Calculations on RbAgPdF5 in Imma with r2SCAN yield a net magnetization of 0.1 μB/atom.
Calculations on Ca2GdBiO6 in R3 with r2SCAN yield a net magnetization of 0.7 μB/atom.
With PBEsol, we obtain for FeCo5Ga2 in I4/mmm (+2% uniaxial strain along [100]) a net magnetization of 1.1 μB/atom.
Calculations on Na3CeI6 in C2 with r2SCAN+U yield a net magnetization of 0.1 μB/atom.
Calculations on CrV4S8 in P63/mmc with r2SCAN yield a net magnetization of 0.0 μB/atom.
With r2SCAN+U, we obtain for AcCoRhO6 in P312 a net magnetization of 0.0 μB/atom.
With HSE06+D3, we obtain for AgAlSi2P4 in Pmn21 a net magnetization of 0.0 μB/atom.
Calculations on Cs3Ca2PuO6 in C2/m with r2SCAN+U yield a net magnetization of 0.0 μB/atom.
With LDA+SOC, we obtain for Co4CuIn in F-43m (moments aligned in the same direction) a net magnetization of 1.0 μB/atom.
Calculations on Rb2LiCu3F12 in R-3m with r2SCAN yield a net magnetization of 0.0 μB/atom.
With r2SCAN, we obtain for Hf3Co2Ir in P4/mmm a net magnetization of 0.4 μB/atom.
With r2SCAN, we obtain for gamma-TiH in P42/mmc a net magnetization of 0.0 μB/atom.
Calculations on Re4Fe2PtCo3 in P4mm with HSE06 yield a net magnetization of 1.2 μB/atom.
Calculations on La3Pd8Bi4 in Fm-3m with r2SCAN yield a net magnetization of 0.0 μB/atom.
Calculations on the (10-11) surface of Co3Ge2 in R-3m (8.3 Å film) with r2SCAN yield a net magnetization of 0.8 μB/atom.
Calculations on α-Sm in R-3m with r2SCAN+D4 (remark: in its own antiferromagnetic order; 4f moments left out) yield a net magnetization of 0.0 μB/atom.